Compound & Space group & System & Method & Remark & Result & measured \\
\hline
Bi13O20 & I23 & - & DFT-r2SCAN & - & mean electron mass 6.80 electron masses & - \\
CoFeTa$_4$ & I422, tetragonal & applied [110]–[001] shear of +1.5% & SevenNet-0 (machine-learned potential) & - & lowest optical phonon at the zone centre (negative if imaginary) 81.13 cm⁻¹ & - \\
MoBe$_2$RbF$_8$ & R-3, rhombohedral & - & r2SCAN+U & - & field gradient Vzz (Rb) 6.25 ×10²¹ V/m²; field gradient's asymmetry (Rb) 0.00; quadrupole coupling size (Rb) 20.2 MHz; highest NQR line (Rb) 10.1 MHz; field gradient Vzz (Be) -0.43 ×10²¹ V/m²; field gradient's asymmetry (Be) 0.00 & - \\
gamma-magnesium orthogermanate & - & - & DFT-r2SCAN & - & electronic permittivity 3.17; lowest optical vibration at Γ 212 cm⁻¹; highest vibration at Γ, with the longitudinal shift 807 cm⁻¹ & - \\
HgKRbSe & F-43m, cubic & - & r2SCAN+rVV10 & - & energy above hull 63 meV/atom; cohesive energy 2.21 eV/atom; density 5.21 g/cm³; formation energy with spin-orbit coupling -0.900 eV/atom & - \\
WTaS$_4$ & Cmm2, orthorhombic & - & r2SCAN+rVV10 & - & energy of formation -1.05 eV per atom & - \\
stannous chlorophosphate & Ama2, orthorhombic & - & DFT-r2SCAN & - & percent change of axes for 1 percent of volume (a) 0.62; percent change of axes for 1 percent of volume (b) 0.09; percent change of axes for 1 percent of volume (c) 0.29 & - \\
(NH4)2TiF5 & Pnma & - & r2SCAN+U+rVV10 shifted to the HSE06 gap & - & refractive index at 589 nm (along a) 1.52; refractive index at 589 nm (along b) 1.48; refractive index at 589 nm (along c) 1.49 & - \\
CuAuHg$_2$ & P4/mmm, tetragonal & - & DFT (LDA) & - & density of states within about 0.4 eV of the Fermi level 0.302 states/eV per atom & - \\
Bi(0001)/MoO$_2$(100) stack & - & - & r2SCAN+rVV10 & - & work of separation 0.50 J/m²; work of adhesion (at most twice the metal's surface energy) 0.50 J/m²; contact angle 53 degrees; spacing 2.32 Å & - \\
WZrS$_4$ & Cm, monoclinic & - & vdW-DF3-opt1 & - & density of states within about 0.2 eV of the Fermi level 0.563 states/eV per atom & - \\
AcKGe & Pnma, orthorhombic & - & DFT-HSE06 & - & calculated band gap 0.64 eV & - \\
Ba$_5$Sb$_2$O$_2$ & C2/m, monoclinic & - & r2SCAN+rVV10 & - & energy above hull 95 meV/atom; cohesive energy 4.44 eV/atom; density 5.30 g/cm³; formation energy with spin-orbit coupling -1.946 eV/atom & - \\
hexagonal Mg(10-11)/rhombohedral CaGa$_2$As$_2$(10-14) interface & - & - & r2SCAN+rVV10 & this method failed a lab check: work of separation & work of separation 0.911 J/m² & - \\
cubic CsMnF3 & Pm-3m & at 300 K & r2SCAN+U & - & frequency below which heat is carried (50%) 62 cm-1; frequency below which heat is carried (90%) 206 cm-1 & - \\
Cu$_2$LiCs$_3$Br$_8$ & C2/m, monoclinic & - & r2SCAN+U+rVV10 & - & volume 33.4 Å³ per atom & - \\
SnRhCa$_2$Ge & C2/m, monoclinic & - & DFT-r2SCAN & - & interband ε2 (0.5 eV) 43; interband ε2 (0.75 eV) 30; interband ε2 (1 eV) 25; interband ε2 (1.25 eV) 17; interband ε2 (1.5 eV) 16; interband ε2 (2 eV) 12 & - \\
AlInAg$_2$Te$_4$ & I-4, tetragonal & - & r2SCAN+rVV10 and r2SCAN & - & strongest Raman line 126 cm-1; strongest Raman line percent of area 63; strongest Raman line efficiency 9600 ×10⁻⁹ per cm per sr; total Raman efficiency 15000 ×10⁻⁹ per cm per sr; mean electronic permittivity 8.54 & - \\
TiTaMoAl & F-43m & - & SCAN & doubtful & mean Fermi velocity 2.102 10⁵ m/s & - \\
a-Al$_{0.76}$Y$_{0.12}$Zr$_{0.12}$O$_{1.56}$ & - & - & r2SCAN+rVV10 & a learned potential made the glass & mean Born charge (Al) 2.78 e; mean Born charge (O) -1.99 e; mean Born charge (Y) 3.69 e; mean Born charge (Zr) 4.53 e & - \\
GeSiCSn & I2$_1$2$_1$2$_1$, orthorhombic & - & DFT-HSE06 & - & lattice constant a 5.159 Å; lattice constant b 5.344 Å; lattice constant c 10.32 Å; density 5.401 g/cm³; mean distance to the nearest neighbour 2.130 Å; shortest distance from C to its first shell of neighbours 1.931 Å & - \\
VNbPaO$_6$ & P-31c, trigonal & - & DFT-HSE06 & - & calculated least direct gap 2.11 eV; calculated band gap with spin-orbit coupling 2.04 eV & - \\
a-In$_2$O$_3$-SiO$_2$-SnO$_2$ (34.2 mol% In$_2$O$_3$ and 30.9 mol% SnO$_2$, balance SiO$_2$) & - & - & r2SCAN+rVV10 & a learned potential made the glass; this method failed its lab check; its conductivities tend to be low & Allen-Feldman thermal conductivity at 300 K 0.641 W/(m K); thermal diffusivity at 300 K 0.278 mm²/s & - \\
Ga$_3$Lu & P6$_3$/mmc, hexagonal & (10-10) surface & r2SCAN+rVV10 & - & work function 4.55 eV & - \\
Ti$_3$HfCN$_2$ & P1, triclinic & -2.4% strain along [100], no Poisson relaxation & DFT-r2SCAN & - & mean distance to the nearest neighbour 2.082 Å; shortest distance from C to its first shell of neighbours 2.074 Å; longest distance from C to its first shell of neighbours 2.212 Å & - \\
InCdPSe & R3m, rhombohedral & V$_{Cd}$ defect & DD-RSH-CAM & further charges may be stable & transition level above valence band (+2/-1) 0.39 eV; transition level below conduction band (+2/-1) 1.17 eV; transition level above valence band (-1/-2) 1.07 eV; transition level below conduction band (-1/-2) 0.49 eV & - \\
SnAg$_2$Au$_2$Sb & R3m, rhombohedral & - & DFT-HSE06 & - & energy of formation 0.01 eV per atom & - \\
TiCaGe$_2$O$_7$ & C2, monoclinic & - & DFT-r2SCAN & - & electronic permittivity 3.89; refractive index 1.97; birefringence 0.046; reflectance below the gap 0.107; electronic polarisability 16.0 Å³ per formula unit; highest polar longitudinal frequency 906 cm-1 & - \\
Pd2In3 & P-3m1 & - & BEEF-vdW & - & volume 21.3 Å³ per atom & - \\
EuCsSiS$_4$ & P2$_1$2$_1$2$_1$, orthorhombic & - & r2SCAN+rVV10 & - & elastic constant (C11) 44.7 GPa; elastic constant (C12) 12.3 GPa; elastic constant (C13) 11.3 GPa; elastic constant (C22) 56.8 GPa; elastic constant (C23) 11.2 GPa; elastic constant (C33) 45.4 GPa & - \\
YAgSe2 & P-421m & - & DFT-r2SCAN & - & volume 24.6 Å³ per atom & - \\
cinnabar mercury(II) telluride & - & - & r2SCAN+D3(BJ) & - & hole mass (harmonic mean over directions) 0.651 m_e & HgTe (zinc blende, F-43m): hole mass = 0.42 m_e (single value) \\